Simulation summary

compound; space group; method; remark; result
SrGa4Al3; P4/mmm; r2SCAN meta-GGA; -; "cell volume V 166.8 Å³; number of formula units Z 1; volume per atom 20.85 Å³"
cubic Ag3NbS4; P-43m; AM05+U; -; "cell volume V (Z = 1) 211.8 Å³; volume per atom 26.47 Å³"
rhombohedral CdBe3S3Te; R3m; DFT (PBEsol); -; "cell volume V (hexagonal axes) 444.1 Å³; number of atoms in the cell 24"
monoclinic LiAsSe2; Cc; r2SCAN meta-GGA; -; cell volume V (Z = 4) 364.2 Å³
2H-TaSe2; -; r2SCAN+D3(BJ); -; "cell volume V (Z = 2) 133.5 Å³; volume per atom 22.26 Å³"
rhombohedral Li4PdCdGe2; R3m; r2SCAN meta-GGA; -; "cell volume V (hexagonal axes) 360.7 Å³; number of formula units Z 3; volume per atom 15.03 Å³"
tetragonal Ga5Al6; I4/mmm; r2SCAN meta-GGA; -; cell volume V (Z = 2) 368.3 Å³
orthorhombic Lu3ZrAs4; Cmmm; DFT (PBEsol); -; "cell volume V 340.8 Å³; number of atoms in the cell 16; volume per atom 21.30 Å³"
orthorhombic TaNbN2; Imm2; revPBE; -; cell volume V (8 atoms) 88.40 Å³
tetragonal Ta3Cr5; P4/mmm; PET-OMat-S (machine-learned potential); -; cell volume V (8 atoms) 112.5 Å³
BaSr2Ca4; P3m1; r2SCAN meta-GGA; -; cell volume V (Z = 1) 351.0 Å³
monoclinic SrMg3PbN4; Cm; WC; -; "cell volume V 267.8 Å³; number of atoms in the cell 18; volume per atom 14.88 Å³"
cubic Ba2CuSbO6; Fm-3m; r2SCAN+U; -; cell volume V (40 atoms) 528.4 Å³
monoclinic CaB2TeO6; P21/c; r2SCAN meta-GGA; -; "cell volume V (Z = 4) 491.2 Å³; volume per atom 12.28 Å³"
rhombohedral Sc2S; R-3m; r2SCAN+rVV10; -; cell volume V (hexagonal axes, 9 atoms) 183.6 Å³
PdNiGe2; Pmn21; PET-OMat-S (machine-learned potential); -; "cell volume V 121.8 Å³; number of atoms in the cell 8"
triclinic C22H4F8O2; P-1; r2SCAN+rVV10; -; "cell volume V (Z = 1) 370.1 Å³; volume per atom 10.28 Å³"
tetragonal HgSnBi; I4mm; MACE-MPA-0 (machine-learned potential); -; "cell volume V 175.8 Å³; number of atoms in the cell 6"
rock-salt HfN; -; PET-OMat-S (machine-learned potential); -; "cell volume V 93.20 Å³; number of formula units Z 4"
orthorhombic WO3; Pbca; PET-OMat-S (machine-learned potential); doubtful; "cell volume V 459.1 Å³; number of formula units Z 8"
orthorhombic Pb4SSeTe2; Pmmm; GFN1-xTB (tight binding); -; cell volume V (8 atoms) 221.5 Å³
orthorhombic Ti5NbIr6; Immm; DFT (PBEsol); -; "cell volume V 353.3 Å³; number of atoms in the cell 24"
chalcopyrite-type ZnSnSb2; -; HSE06+D3; -; "cell volume V 481.9 Å³; number of formula units Z 4"
rhombohedral MgNi4Ga3; R-3m; DFT (PBEsol); -; cell volume V (hexagonal axes, 24 atoms) 292.6 Å³